With r2SCAN with HSE06 band edges, we obtain for F on O's site in PbTeO3 in P41 (site 4a at 0.12 0.48 0.6, in the growth that favours it most) a formation energy (E$_{F}$ = E$_{g}$/2) of 0.10 eV. With r2SCAN+rVV10, we obtain for Ag$_{2}$AsSe$_{5}$ in P1, No. 1 (remark: metallic, and in good metals electrons carry most of the heat) a bulk modulus divided by modulus of rigidity of 3.20, a longitudinal elastic wave velocity (v$_{l}$) of 2.47 km/s, a S-wave velocity V$_{S}$ of 1.16 km/s, a Debye velocity of 1.31 km/s, a Debye characteristic temperature of 129 K and a minimal lattice thermal conductivity (k$_{min}$) of 0.29 W/m·K.